DFT-r2SCAN predicts that Zr2TiNiPd3As4 (Pm) has an energy of formation of -0.86 eV per atom.
r2SCAN+U predicts that thortveitite-type Mn2P2O7 (C2/m) has a net moment of 0.00 μB per atom.
r2SCAN+rVV10 predicts that C7H15NaO7Te (P21) has an elastic constant (C46) of 3.5 GPa.
r2SCAN with HSE06 band edges predicts that HfGa2/Ga2AsP (110) (remark: this method failed its lab check) has an electron barrier of 0.94 eV and a hole barrier of 0.87 eV.
r2SCAN+U predicts that triclinic CsFePO4·6H2O (#1) has a mean electron mass of 0.52 electron masses.
r2SCAN+rVV10 with HSE06 band edges predicts that a F atom occupying a Se lattice site in monoclinic Ag2Ga2TeSe3 (#5) (Wyckoff position 4c at (0.25, 0.23, 0.29), growth conditions giving the defect its lowest formation energy) has a formation energy with Fermi level at valence band top (charge +1) of 0.82 eV, a formation energy with Fermi level at valence band top (charge 0) of 1.96 eV and a formation energy with Fermi level at valence band top (charge -1) of 2.59 eV.
r2SCAN shifted to the HSE06 gap predicts that monoclinic CsAg2F7 (#15) has an onset of direct absorption at 1 per μm of 3.14 eV, a calculated onset above band gap of 0.10 eV, an onset of direct absorption at 10 per μm of 3.24 eV, a direct absorption at 589 nm of 0.00 per μm and an efficiency of an ideal solar cell 0.5 μm thick by direct absorption of 3.1 %.
DFT-r2SCAN gives orthorhombic Sr2YBiCu2O7 (#46) a mean electron mass of 1.00 electron masses.
DFT-r2SCAN gives a neutral Ti antisite on the Cu site (16-fold site) in cubic TiCu5 (#216) (Cu-rich environment, 24 atoms per supercell) a defect formation energy of 0.44 eV.
DFT-r2SCAN gives orthorhombic Zr2Cr3Fe (#38) a nearest neighbours (Cr–Fe) of 2.49 Å, a nearest neighbours (Cr–Cr) of 2.50 Å, a nearest neighbours (Zr–Fe) of 2.90 Å and a nearest neighbours (Zr–Cr) of 2.93 Å.
DFT-PBEsol predicts that trigonal Ge5Si2C (#156) (+1.5% axial strain in the [11-20] direction) (remark: without LO-TO splitting) has a top optical phonon of 729 cm⁻¹.
r2SCAN+rVV10 gives Zr3O (0001) (R-3c) on an YP (100) (Fm-3m) substrate a work of separation of 2.65 J/m², a shortest distance across of 2.69 Å and a contact potential of 0.39 eV.
r2SCAN+rVV10 gives ZrN (100) (Fm-3m) on a GeSb2Te4 (0001) (R-3m) substrate a shortest distance across of 3.01 Å.
DFT-r2SCAN predicts that Sc2Zr4In3C3 (C2/c) has a nearest neighbours (Zr–C) of 2.28 Å, a nearest neighbours (Sc–C) of 2.32 Å and a nearest neighbours (Zr–In) of 3.18 Å.
r2SCAN+rVV10 predicts that monoclinic Zr2NbSe6 (#12) has an elastic constant (C11) of 41.9 GPa, an elastic constant (C12) of 17.6 GPa, an elastic constant (C13) of 39.5 GPa, an elastic constant (C22) of 122 GPa, an elastic constant (C23) of 17.5 GPa and an elastic constant (C33) of 58.8 GPa.
DFT-r2SCAN predicts that rhombohedral Hf2ZnC (#160) has a permittivity at 633 nm (ε1) of -4.1 and a permittivity at 633 nm (ε2) of 14.
DFT-r2SCAN gives tetragonal Pt5AlSn (#123) a mean interband ε2 from 800 to 2500 nm of 36.
DFT-HSE06 gives monoclinic AgPd2F6 (#12) a sizes of the largest moments within atomic spheres (Ag) of 0.58 μB.
r2SCAN+rVV10 gives monoclinic Na5UTe5 (#12) a sizes of spin moments (with spin-orbit coupling, U) of 1.55 μB.
DFT-r2SCAN predicts that tetragonal Sr5Au2Sn (#140) has a plasma frequency of 1.83 eV, a rms Fermi velocity of 2.67 ×10⁵ m/s, a resistivity times mean free path of 42.6 ×10⁻¹⁶ Ω m², a lowest plasma frequency of 1.75 eV, a highest plasma frequency of 1.87 eV and a resistivity times mean free path along best axis of 41.6 ×10⁻¹⁶ Ω m².
r2SCAN+U predicts that triclinic Mg2Co3O8 (#2) has an energy above hull of 90 meV/atom and a density of 4.66 g/cm³.
DFT-r2SCAN predicts that CoNiRh4Ga2 (P4/mmm) has an electrons per atom (filled shells, Ga 4s) of 1.2, a band centre from the Fermi level (filled shells, Ga 4s) of -7.33 eV, an electrons per atom (filled shells, Ga 4p) of 2.3 and a band centre from the Fermi level (filled shells, Ga 4p) of -4.02 eV.
DFT-r2SCAN gives triclinic Pd8Pt3Au (#2) a calculated band gap with spin-orbit coupling of 0.00 eV.
r2SCAN+U predicts that Cs3Mo6O2(PO4)2(P2O7)4 (P-1) has a net moment of 0.23 μB per atom.
r2SCAN+rVV10 gives trigonal Nb3TeBr4Cl3 (#156) a bulk modulus of 25 GPa.
DFT-r2SCAN predicts that tetragonal Hf8MnPd3 (#123) has an energy of formation of -0.38 eV per atom.
DFT-r2SCAN predicts that hexagonal CaZnPb (#186) has a colour CIELAB (L*) of 86, a colour CIELAB (a*) of -5, a colour CIELAB (b*) of 1 and a colour CIELAB (C*) of 5.
r2SCAN + SOC gives rhombohedral cadmium monosulfide (#160) a valence spin splitting of 0.00 meV and a conduction spin splitting of 0.00 meV.
DFT-r2SCAN predicts that tetragonal Sr2CuGa7 (#115) has a mean interband ε2 from 800 to 2500 nm of 26.
r2SCAN+rVV10 shifted to the HSE06 gap gives tetragonal Rb2PoI6 (#87) a calculated onset above band gap of 0.18 eV, an onset of direct absorption at 10 per μm of 2.79 eV, a direct absorption at 589 nm of 0.00 per μm and an efficiency of an ideal solar cell 0.5 μm thick by direct absorption of 9.4 %.
DFT-r2SCAN predicts that tetragonal MgZn2SSe2 (#119) (+2% equibiaxial strain in (100)) has a mean lattice thermal conductivity at 300 K of 12.07 W/(m K), a lattice thermal conductivity across the c axis at 300 K of 13.43 W/(m K) and a mean lattice thermal conductivity at 300 K with a single isotope of each element of 12.57 W/(m K).
DFT-r2SCAN gives orthorhombic KPbRhO4 (#74) a field gradient Vzz (K) of 3.04 ×10²¹ V/m², a field gradient's asymmetry (K) of 0.76, a quadrupole coupling size (K) of 4.43 MHz, a highest NQR line (K) of 2.42 MHz, a field gradient Vzz (Pb) of -32.3 ×10²¹ V/m² and a field gradient's asymmetry (Pb) of 0.29.